Within DFT-r2SCAN, W$_2$Y$_2$Ge$_2$C (space group C2/m) is found to have a calculated band-gap energy (incl. SOC) of 0.00 eV.
Tl$_5$BrCl$_5$ (space group C2/m) was studied in r2SCAN+rVV10, where its calculated band-gap energy (incl. SOC) equals 0.00 eV.